First-principles data

| Crystal | Space group | System | measured | Method | Remark | Result |
|---|---|---|---|---|---|---|
| BiO8Si2Zr | I-4m2 | - | - | r²SCAN | - | quadrupole coupling size (Zr) 0.666 MHz; highest NQR line (Zr) 0.200 MHz |
| tetragonal Mg2O4Ti | - | interstitial Ti | - | r2SCAN with HSE06 band edges | - | unpaired electrons (charge +4) 0.00; unpaired electrons (charge +3) 1; unpaired electrons (charge +2) 2; unpaired electrons (charge +1) 1 |
| amorphous Si0.58Al0.32P0.1O1.89 | - | - | - | r2SCAN+rVV10 | a learned potential made the glass; this method failed its lab check; its conductivities tend to be low | Allen-Feldman thermal conductivity (600 K) 1.14 W/(m K) |
| CuCdAlS3 | Cm | at 600 K | - | r²SCAN | - | lattice thermal conductivity within one 100 nm grain (a) 1.2 W/(m K); lattice thermal conductivity within one 100 nm grain (b) 2.1 W/(m K); lattice thermal conductivity within one 100 nm grain (c) 1.1 W/(m K) |
| NH4Ni(HCO2)Cl2 | C2/c | - | - | r2SCAN+U+rVV10 | - | field gradient Vzz (N) -0.94 ×10²¹ V/m²; field gradient's asymmetry (N) 0.93; quadrupole coupling size (N) 0.466 MHz; highest NQR line (N) 0.458 MHz; field gradient Vzz (Ni) -2.90 ×10²¹ V/m²; field gradient's asymmetry (Ni) 0.11 |
| NbV2 | Fd-3m | (311) face | - | r2SCAN+rVV10 | - | surface energy 2.98 J/m2 |
| La3Y2Sn3 | P63/mcm | - | - | r²SCAN | - | electrons per atom (filled shells, Sn 5s) 1.3; band centre from the Fermi level (filled shells, Sn 5s) -7.17 eV; electrons per atom (filled shells, Sn 5p) 3.0; band centre from the Fermi level (filled shells, Sn 5p) -1.84 eV |
| Cu2O10P2U | C2/m | under biaxial strain of +2% in the (010) plane | - | HSE | - | theoretical band gap 3.81 eV |
| DyPS4 | I41/acd | N-on-S substitution, 32g (0.07, 0.0, 0.84) | - | r2SCAN with HSE06 band edges | 4f levels left out | transition level below conduction band (+3/+1) 2.82 eV; transition level above valence band (0/-1) 0.85 eV; transition level below conduction band (0/-1) 2.36 eV |
| BiO4P4Sb3 | P1 | - | - | rVV10 | - | energy of formation -0.82 eV/atom |
| C2GeSi9 | P3m1 | - | - | GGA-PBEsol | without LO-TO splitting | top optical phonon 716 cm-1 |
| FeLaSc3 | Pm-3m | - | - | r²SCAN | - | mean Bader charge (La) 0.60 e; mean Bader charge (Sc) 1.05 e; mean Bader charge (Fe) -3.75 e |
| Ba3TiS5 | I4/mcm | Al on Ti's site | - | r2SCAN+rVV10 with HSE06 band edges | further charges may be stable | transition level above valence band (0/-1) 0.22 eV; transition level below conduction band (0/-1) 1.98 eV |
| InSe3 | P1 | - | - | r2SCAN+rVV10 | - | nearest neighbours (Se–Se) 2.35 Å; nearest neighbours (In–Se) 2.57 Å |
| AgBS2 | P21 | - | - | r²SCAN | - | strongest Raman line 911 cm-1; strongest Raman line percent of area 18; strongest Raman line efficiency 660 ×10⁻⁹ per cm per sr; total Raman efficiency 3800 ×10⁻⁹ per cm per sr; mean electronic permittivity 6.06 |
| V | Im-3m | +1.5% uniaxial strain along [111] | - | r²SCAN | - | resistivity times mean free path, ρλ (along c) 3.401 10⁻¹⁶ Ω m²; energy relative to the unstrained cell 0.798 meV/atom; uniaxial stress, positive in tension 0.935 GPa |
| Ba2ZrWO6 | Fm-3m | - | - | r²SCAN | - | theoretical band gap 0.00 eV |
| 4H-CSi | - | Zn-on-C substitution, 2b site (1/3, 2/3, 0.44), under the growth conditions most favorable for the defect | - | r2SCAN with HSE06 band edges | further charges may be stable | formation energy with Fermi level at valence band top (charge -2) 12.05 eV |
| C13H13ClN2O3 | P21 | - | - | r2SCAN+rVV10 | - | mean Bader charge (C) 0.30 e; mean Bader charge (H) 0.22 e; mean Bader charge (O) -1.26 e; mean Bader charge (N) -1.37 e; mean Bader charge (Cl) -0.27 e |
| AgCu3F6 | C2/m | (20-1) surface, ending in 2 F over F, pattern: 1 of 2 that end so | - | r²SCAN | - | outer atoms move out from slab middle (F) -0.47 Å |
| Zr5Ge4 | P41212 | at 300 K | - | r²SCAN | metallic, and in good metals electrons carry most of the heat; the lattice part leaves out scattering by electrons, so may be too high | lattice thermal conductivity within one 100 nm grain (a) 3.3 W/(m K); lattice thermal conductivity within one 100 nm grain (b) 3.3 W/(m K); lattice thermal conductivity within one 100 nm grain (c) 2.8 W/(m K) |
| Co3PtSc4 | Pmmm | - | - | r²SCAN | - | elastic constant (C11) 203 GPa; elastic constant (C12) 73.1 GPa; elastic constant (C13) 69.2 GPa; elastic constant (C22) 200 GPa; elastic constant (C23) 67.9 GPa; elastic constant (C33) 195 GPa |
| InO12P2STa | Cc | excess electron self-trapped as a small polaron | - | r²SCAN | - | trapping energy 0.93 eV; level below conduction band 1.98 eV; distortion energy 1.05 eV |
| CsN3O11U | R-3c | - | - | r²SCAN | - | energy above hull 0.0 meV/atom; cohesive energy 4.53 eV/atom; density 3.70 g/cm³; formation energy with spin-orbit coupling -1.298 eV/atom |
| Mg4AuIn2 | I4/mmm | - | - | PBEsol with spin–orbit coupling | - | highest phonon energy 35 meV |
| AgF6HfRb | P-31c | - | - | r²SCAN | - | electron density of states mass 0.70 m_e; effective density of conduction states at 300 K 1.5e+19 per cm³; distance to the next conduction band 0.56 eV; hole density of states mass 43 m_e; effective density of valence states at 300 K 7.2e+21 per cm³; distance to the next valence band 0.00 eV |
| SiAs2Te4 | R-3m | - | - | r2SCAN with spin–orbit coupling | The undoped crystal's own electrons and holes change the coefficient by 10 μV/K or more up to 10²⁰ per cm³ at 300 K, up to 10²⁰ at 600 K and up to 10²¹ at 900 K, and the second set's often at heavier doping and lower temperature too. Those values, of which some even have their sign reversed, hang on the overlap, and on giving electrons and holes the same relaxation time. r2SCAN can close a real gap. HSE06 gives these bands a gap of 0.02 eV | undoped conductivity over relaxation time (300 K) 12 ×10¹⁸ per Ω m s; undoped conductivity over relaxation time (600 K) 24 ×10¹⁸ per Ω m s |
| AuFeO6Sr2 | C2/m | - | - | r2SCAN+U | - | largest spin moment within a sphere 3.82 μB |
| Nb3MoRu2 | Cmmm | +0.75% biaxial strain in the (001) plane | - | GGA-PBEsol | - | lowest optical phonon at the zone centre (negative if imaginary) 117.3 cm⁻¹ |
| At3Ga2 | I41/amd | under biaxial strain of -0.75% in the (110) plane | - | r²SCAN | doubtful | density of states within about 0.2 eV of the Fermi level 0.141 states/eV per atom |
| Ag4Ge2Sc3 | P31m | neutral interstitial Ag, 27-atom host supercell | - | GGA-PBEsol | - | density of states within about 0.4 eV of the Fermi level 0.422 states/eV per atom |
| chalcopyrite AgInS2 | I-42d | - | band gap = 1.9 eV (chalcopyrite, direct, at unspecified low temperature, electroreflectance) | GW (G0W0 from r2SCAN) | - | theoretical band gap 1.55 eV |